Computed values

- InGaTeS<sub>5</sub> [P1, triclinic]: MACE-MPA-0 (machine-learned potential) cell volume V 232.5 Å³, number of atoms in the cell 8
- Zr<sub>3</sub>Pt<sub>2</sub>Ni [P2<sub>1</sub>/m, monoclinic]: DFT (r2SCAN) cell volume V (Z = 2) 220.0 Å³
- TiZnRhGa [I-4m2, tetragonal]: r2SCAN+SOC cell volume V (Z = 2) 113.8 Å³
- Zn<sub>5</sub>FeScO<sub>8</sub> [R3m, rhombohedral]: r2SCAN+U cell volume V (hexagonal axes) 525.1 Å³, number of formula units Z 3